We ran DFT (r2SCAN) on a (101)-oriented In3Zr surface (space group I4/mmm, no. 139) (top layer half a plane of In, then In and Zr) and found that its change in distance of the outermost In atoms from the slab midplane on relaxation is -0.14 Å.
We ran DFT (r2SCAN) on the (001) surface of TiNi2Cu (space group Pmmn) (ending in 2 Ni over Cu) and found that its change in distance of the outermost Ni atoms from the slab midplane on relaxation is -0.09 Å.
When the (100) surface of Y5Rh2O12 (space group C2/m) (ending in 2 Y over 2 O) is calculated with DFT (r2SCAN), the change in distance of the outermost Y atoms from the slab midplane on relaxation is -0.30 Å.
We ran DFT (r2SCAN) on a (103)-oriented Mn2CaP2 surface (space group I4/mmm, no. 139) (top layer Mn, then P) and found that its change in distance of the outermost Mn atoms from the slab midplane on relaxation is 0.07 Å.
When a (110)-oriented scheelite-type potassium pertechnetate surface (top layer O, then O) is calculated with DFT (r2SCAN), the change in distance of the outermost O atoms from the slab midplane on relaxation is -0.06 Å.
We ran DFT (r2SCAN) on the (100) surface of FeSbS (space group P21/c) (ending in Sb over Fe) and found that its change in distance of the outermost Sb atoms from the slab midplane on relaxation is 0.03 Å.
When a (210)-oriented rock-salt barium telluride surface (space group Fm-3m, no. 225) (top layer BaTe, then BaTe) is calculated with r2SCAN+rVV10, the change in distance of the outermost Ba atoms from the slab midplane on relaxation is -0.13 Å and the change in distance of the outermost Te atoms from the slab midplane on relaxation is 0.01 Å.
We ran DFT (r2SCAN) on the (001) surface of YAg3P2S8 (space group C2/c) (ending in P over 2 S and S) and found that its change in distance of the outermost P atoms from the slab midplane on relaxation is -0.70 Å.
When a (310)-oriented magnesium ferrite surface (space group Fd-3m, no. 227) (top layer half a plane of FeO2, then O) is calculated with r2SCAN+U, the change in distance of the outermost O atoms from the slab midplane on relaxation is 0.00 Å and the change in distance of the outermost Fe atoms from the slab midplane on relaxation is -0.28 Å.
We ran DFT (r2SCAN) on a (0001)-oriented NbHf3C4 surface (space group R-3m, no. 166) (top layer half a plane of Nb, then C) and found that its change in distance of the outermost Nb atoms from the slab midplane on relaxation is -0.29 Å.
We ran DFT (r2SCAN) on the (310) surface of Nb5Te4 (space group I4/m) (ending in Te over Nb, Te and Nb) and found that its change in distance of the outermost Te atoms from the slab midplane on relaxation is 0.40 Å.
We ran r2SCAN+rVV10 on a (110)-oriented SnInAg2S4 surface (space group Pmn2_1, no. 31) (top layer InS, then S) and found that its change in distance of the outermost S atoms from the slab midplane on relaxation is -0.15 Å and its change in distance of the outermost In atoms from the slab midplane on relaxation is 0.67 Å.
We ran DFT (r2SCAN) on a (110)-oriented Ir4Sc5Si10 surface (space group P4/mbm, no. 127) (top layer half a plane of Sc, then 2 Si) and found that its change in distance of the outermost Sc atoms from the slab midplane on relaxation is -0.25 Å.
We ran DFT (r2SCAN) on a (001)-oriented KNOF2 surface (space group Pnma, no. 62) (top layer O, then K) and found that its change in distance of the outermost O atoms from the slab midplane on relaxation is 0.04 Å.
When a (10-12)-oriented zirconium surface (space group P6_3/mmc, no. 194) (top layer Zr, then 2 Zr) is calculated with DFT (r2SCAN), the change in distance of the outermost Zr atoms from the slab midplane on relaxation is -0.15 Å.
We ran DFT (r2SCAN) on a (010)-oriented WVO4 surface (space group Cmmm, no. 65) (top layer O, then VWO2) and found that its change in distance of the outermost O atoms from the slab midplane on relaxation is 0.00 Å.
When the (101) surface of ZrGeO4 (space group I41/a) (ending in O over Ge, O and O) is calculated with DFT (r2SCAN), the change in distance of the outermost O atoms from the slab midplane on relaxation is 0.04 Å.
When the (10-11) surface of Bi10Se3 (space group R-3m) (ending in Se over Bi and Bi) is calculated with r2SCAN+rVV10, the change in distance of the outermost Se atoms from the slab midplane on relaxation is -0.44 Å.
We ran DFT (r2SCAN) on a (10-10)-oriented α-thallium surface (top layer Tl, then Tl) and found that its change in distance of the outermost Tl atoms from the slab midplane on relaxation is -0.16 Å.
We ran DFT (r2SCAN) on a (110)-oriented Ti4GeSi7 surface (space group P-1, no. 2) (top layer TiGe, then Si) and found that its change in distance of the outermost Ti atoms from the slab midplane on relaxation is -0.21 Å and its change in distance of the outermost Ge atoms from the slab midplane on relaxation is 0.21 Å.
When a (100)-oriented CuAl2-type In2Ag surface (top layer In, then Ag) is calculated with DFT (r2SCAN), the change in distance of the outermost In atoms from the slab midplane on relaxation is -0.09 Å.
When a (010)-oriented orthorhombic copper zinc germanium sulfide surface (top layer Cu2S2, then ZnGeS2) is calculated with DFT (r2SCAN), the change in distance of the outermost Cu atoms from the slab midplane on relaxation is -0.51 Å and the change in distance of the outermost S atoms from the slab midplane on relaxation is 0.07 Å.
When the (001) surface of AuI (space group P42/ncm) (ending in I over 2 Au) is calculated with r2SCAN+rVV10, the change in distance of the outermost I atoms from the slab midplane on relaxation is 0.01 Å.
We ran DFT (r2SCAN) on the (010) surface of GdB3O6 (space group C2/c) (ending in 2 B over 2 O) and found that its change in distance of the outermost B atoms from the slab midplane on relaxation is -0.39 Å.